Calculated properties

Q: What does HSE06 with spin–orbit coupling give for AlP/Al0.4375Ga0.5625P on AlP(001)?
A: The conduction band discontinuity ΔEc (positive if higher in Al0.4375Ga0.5625P) is 0.315 eV, the valence band discontinuity ΔEv (positive if higher in AlP) is -0.360 eV, the theoretical energy gap of AlP is 2.250 eV and the theoretical energy gap of Al0.4375Ga0.5625P is 2.205 eV.